Simulation summary

[DFT-LDA] lonsdaleite (C) in P63/mmc, started as lonsdaleite: ΔE vs. the cubic diamond phase = 25.14 meV atom⁻¹